First-principles data

[r²SCAN] MoRhPt (I4mm, tetragonal): absorption cross section per unit volume of a small sphere in water from 400 to 700 nm = 8.5 μm²/μm³, absorption cross section per unit volume of a small sphere in water from 700 to 1350 nm = 2.2 μm²/μm³
[r²SCAN] Ho2OsB6 (Pbam): optical dielectric constant (real part, 633 nm) = 14, imaginary dielectric function ε2(633 nm) = 14
[LDA] B20 cobalt monosilicide, -1.2% strain applied along the [110] axis: E(ε) − E(0) = 1.632 meV atom⁻¹, uniaxial stress (tension positive) = -4.223 GPa
[r²SCAN] Ca6Si2O (P21/c, monoclinic), strontium incorporated on the calcium sublattice (Sr(Ca)) (site 1 of 3), site fraction 1/24: energy of substitution = 0.29 eV
[r²SCAN+rVV10] C12H8O2 (P21/c, monoclinic): hull distance = 276 meV atom⁻¹, crystal binding energy relative to isolated atoms = 5.39 eV per atom, mass density = 1.51 g/cm3
[r²SCAN] ThCr2B6 (Immm, orthorhombic), (011) surface, terminated by B over Th: work function φ = 3.27 eV
[full matrix elements in PBEsol, on HSE06's bands] zinc-blende magnesium selenide: electron mobility μe (full matrix elements) = 330 cm²/(V s), μp (full-matrix-element calculation) = 17 cm²/(V s)
[HSE06+D3] Kr (krypton) (Fm-3m, cubic): CBM effective mass = 0.53 mₑ; vs lab value: Kr (solid, Fm-3m): electron mass = 0.5 m_e (from Wannier series of methyl iodide impurity, impurity absorption spectra)
[r²SCAN] Tb5AsSe5 (C2/m): plasma energy ħω_p (r2SCAN) = 3.75 eV, r2SCAN resistivity of a square wire of width 8 nm at 300 K = 39.4 micro-ohm cm, electrical resistivity due to phonon scattering at 77 K, calculated with Ziman's formula and the r2SCAN functional = 5.02 micro-ohm cm, τ_Drude (300 K, r2SCAN) = 12.3 fs, temperature coefficient of the phonon-limited resistivity at 300 K in r2SCAN = 0.353 % per K, r2SCAN electrical resistivity anisotropy ratio (max/min) = 1.50
[r²SCAN+rVV10] Rb2AuBi (Cmcm, orthorhombic): pressure derivative of the band gap = 214 meV/GPa, computed bandgap volume deformation potential αV = -3.34 eV, computed hydrostatic deformation potential of the lowest direct gap (dE/d ln V) = -3.34 eV, bulk modulus under hydrostatic loading = 15.6 GPa
[a learned potential] glassy Al0.55Si0.45O1.089N0.424: ρ = 2.789 g/cm3, number density = 83.008 atoms/nm³, mean cationic coordination number = 4.161
[SevenNet-0 (machine-learned potential)] MgTiPt6 (P4/mmm, tetragonal): elastic modulus C44 = 53.58 GPa, Poisson's ratio (Hill) = 0.379, polycrystalline longitudinal elastic wave velocity vl = 3.876 km/s, speed of sound (shear waves, polycrystal) = 1.710 km/s, Debye temperature ΘD from the average sound velocity = 230.3 K
[r²SCAN+rVV10] amorphous Ge34Sb28Te38 (remark: a learned potential made the glass): ρ = 5.660 g/cm3, modulus of elasticity = 29.009 GPa, CN_avg = 3.056, average bond length d_avg = 2.735 Å, ΔEf = 0.085 eV per atom
[r²SCAN] ScZrCu (Fmmm): optical dielectric constant (real part, 633 nm) = -14, imaginary dielectric function ε2(633 nm) = 22
[r²SCAN] Rh2InSi2 (I4/mmm, tetragonal): imaginary part of the interband dielectric function at 3 eV = 13, imaginary part of the interband dielectric function at 5 eV = 11
[r²SCAN+rVV10] Ga2Sn2O5 (Pbcn, orthorhombic): net spin moment = 0.00 μB/atom
[rMS-RPBEl] BaNi2P4 (Immm, orthorhombic): V/N = 17.7 A^3/atom
[r²SCAN] VRhIr6 (P4/mmm, tetragonal): density of states at the Fermi level with spin-orbit coupling = 0.84 per eV per atom, E_coh (SOC) = 6.30 eV per atom
[r²SCAN] BaMgB2O5 (C2): 5p orbital population per Ba atom (occupied states) = 5.9, VBM-referenced center of mass of the occupied Ba 5p partial DOS = -10.16 eV, 2p orbital population per B atom (occupied states) = 1.1, VBM-referenced center of mass of the occupied B 2p partial DOS = -4.18 eV, 2p orbital population per O atom (occupied states) = 5.1, VBM-referenced center of mass of the occupied O 2p partial DOS = -2.41 eV
[r²SCAN] HfNiIr (P63/mmc, hexagonal): mean Bader effective charge QB of Hf = 1.77 e, mean Bader effective charge QB of Ni = -0.53 e, mean Bader effective charge QB of Ir = -1.24 e
[r²SCAN] LaZnPO (P4/nmm), (100) surface, ending in LaZnPO over LaZnPO: change in distance of the outermost La atoms from the slab midplane on relaxation = -0.15 Å, change in distance of the outermost Zn atoms from the slab midplane on relaxation = -0.31 Å, change in distance of the outermost P atoms from the slab midplane on relaxation = -0.03 Å, change in distance of the outermost O atoms from the slab midplane on relaxation = 0.05 Å
[r²SCAN] orthorhombic yttrium(III) fluoride, interstitial antimony diffusion, triply positive: migration barrier Em in the [0 1 0] direction = 1.29 eV, three-dimensional diffusion barrier (upper limit) = 1.86 eV
[HSE06] C-type scandium sesquioxide, silicon incorporated on the scandium sublattice paired with interstitial hydrogen (Si(Sc)–H(i)): metastable ε(1−/2−) − Ev = 5.31 eV, metastable Ec − ε(1−/2−) = 0.39 eV
[r²SCAN+rVV10] C28H32N2O4S4 (P-1, triclinic): CBM effective mass = 16.00 mₑ
[HSE06+D3] InSbS3 (Pnma, orthorhombic): ΔHf = -0.52 eV per atom
[r²SCAN+rVV10] Tl3DyBi2S6 (C2/m, monoclinic) (remark: 4f levels left out): hull distance = 0.0 meV atom⁻¹, mass density = 7.26 g/cm3, formation energy E_f calculated with spin–orbit coupling (SOC) = -0.836 eV per atom
[r²SCAN+DMFT at 600 K] ZnTi6N4 (Cmcm, orthorhombic): magnetic-ion PDOS normalized to the total DOS at the poorer DMFT gap edge (0 when the gap is absent or determined by a wide band) = 0.00 %
[r²SCAN+U] Fe2P2O7 (P-1): hull distance = 0.0 meV atom⁻¹, mass density = 3.85 g/cm3
[r²SCAN] Fe6Rh5Pt (P2/m, monoclinic): intraband plasma frequency = 5.17 eV, Fermi-surface rms average of vF = 4.44 ×10⁵ m/s, resistivity–mean free path product (ρλ) = 11.6 ×10⁻¹⁶ Ω m², minimum plasma frequency = 5.06 eV, maximum plasma energy ħω_p = 5.23 eV, ρλ along the most favorable axis = 10.4 ×10⁻¹⁶ Ω m²
[HSE06] CsInCl2F2 (P4/mmm, tetragonal): computed min. direct gap = 5.08 eV, computed band gap with SOC = 5.02 eV
[r²SCAN] Li2ReH9 (Cm, monoclinic): electron mass parallel to the b-axis = 1.8 mₑ, me* (4° from [101]) = 2.4 mₑ, me* (26° from [10−1]) = 2.8 mₑ
[HSE06] VS2 (vanadium(IV) sulfide) (C2/m, monoclinic): computed band gap = 0.00 eV